DFT results

compound; space group; theory; remark; result
La₂YScS₆; P2₁/c, no. 14; r2SCAN meta-GGA; -; "hole mass (at 5° from the normal to the ab plane) 0.30 m_e; hole mass (at 5° from a) 1.4 m_e; hole mass (along b) 1.5 m_e"
Zr2CuN; Cmcm; r2SCAN meta-GGA; -; energy of formation -1.06 eV/atom
NaOCN; R3m, no. 160; HSE06+D3; -; calculated band gap 6.02 eV
La6Ir2Se3S; C2/m; r²SCAN+rVV10; metallic, and in good metals electrons carry most of the heat; "bulk over shear modulus 2.25; longitudinal sound speed 3.92 km/s; transverse sound speed 2.07 km/s; mean sound speed 2.31 km/s; Debye temperature 228 K; minimum lattice thermal conductivity 0.49 W/(m K)"